DFT results

TiNiSi (titanium nickel silicide) [#12]
functional: DFT-r2SCAN
conventional cell volume (Z = 4): 157.6 Å³

YLuAsBi [R3m]
functional: MACE-MPA-0 (machine-learned potential)
conventional cell volume (hexagonal axes, Z = 3): 326.6 Å³
volume per atom: 27.22 Å³

MnFeRhP [I-4]
functional: DFT-r2SCAN
conventional cell volume (32 atoms): 412.8 Å³
volume per atom: 12.90 Å³

intermetallic RuCoSn$_{2}$ [#191]
functional: DFT-PBEsol
conventional cell volume: 216.3 Å³
number of atoms in the cell: 12

intermetallic Nb$_{12}$MoSn$_{3}$ [#47]
functional: DFT-r2SCAN
conventional cell volume: 293.9 Å³
number of formula units Z: 1
volume per atom: 18.37 Å³

CuGa$_{3}$Bi$_{2}$Se$_{2}$ (copper gallium bismuth selenide) [#115]
functional: PBEsol+D3(BJ)
conventional cell volume: 204.5 Å³
number of atoms in the cell: 8

Bi2 Cl1 Se1 [#166]
functional: r2SCAN+rVV10
conventional cell volume (hexagonal axes): 761.5 Å³
number of formula units Z: 6
volume per atom: 31.73 Å³

NbCrGaC (niobium chromium gallium carbide) [#187]
functional: DFT-r2SCAN
conventional cell volume: 105.0 Å³
number of atoms in the cell: 8

C$_{4}$H$_{8}$CuN$_{2}$O$_{4}$ [#14]
functional: rVV10
conventional cell volume: 633.8 Å³
number of atoms in the cell: 76

KTlS (potassium thallium sulfide) [#11]
functional: r2SCAN+rVV10+SOC
conventional cell volume: 182.9 Å³
number of atoms in the cell: 6

intermetallic Lu$_{2}$CoGa$_{8}$ [#123]
functional: DFT-r2SCAN
conventional cell volume: 186.3 Å³
number of atoms in the cell: 11
volume per atom: 16.94 Å³

ZrNb$_{7}$N$_{8}$ (zirconium niobium nitride) [#12]
functional: DFT-PBE
conventional cell volume (Z = 2): 350.9 Å³

Pt$_{2}$Ge (platinum germanide) [#194]
functional: rev-vdW-DF2
conventional cell volume: 95.83 Å³
number of atoms in the cell: 6
volume per atom: 15.97 Å³

Ta2InAl [I-4m2]
functional: SCAN
conventional cell volume: 141.7 Å³
number of formula units Z: 2

Cr1 K1 O8 Si3 [#8]
functional: DFT-r2SCAN
conventional cell volume: 245.4 Å³
number of formula units Z: 2

MgPtO$_{2}$ (magnesium platinum oxide) [#166]
functional: MACE-MPA-0 (machine-learned potential)
conventional cell volume (hexagonal axes, Z = 3): 142.2 Å³

intermetallic Pt$_{2}$Al$_{3}$ [#139]
functional: PET-OMat-S (machine-learned potential)
conventional cell volume: 150.9 Å³
number of atoms in the cell: 10

intermetallic Ir$_{3}$Co$_{4}$ [#160]
functional: DFT-PBEsol
conventional cell volume (hexagonal axes): 257.6 Å³
number of atoms in the cell: 21
volume per atom: 12.27 Å³

Mg3PtPd2 [P4/mmm]
functional: DFT-PBEsol
conventional cell volume (6 atoms): 92.58 Å³
volume per atom: 15.43 Å³

intermetallic Ba$_{2}$Au$_{2}$Sn [#12]
functional: BEEF-vdW
conventional cell volume: 321.4 Å³
number of atoms in the cell: 10

BaSn3S4 [R-3m]
functional: r2SCAN+rVV10
conventional cell volume (hexagonal axes): 632.9 Å³
number of formula units Z: 3

ZrPbTe [P4/nmm]
functional: PET-OMAD-S (machine-learned potential)
conventional cell volume: 150.0 Å³
number of atoms in the cell: 6

Hf1 S2 Se2 Zr1 [#12]
functional: optB88-vdW
conventional cell volume (12 atoms): 288.6 Å³

Ge1 Si1 [#156]
functional: GFN1-xTB (tight binding)
conventional cell volume (12 atoms): 277.6 Å³
volume per atom: 23.13 Å³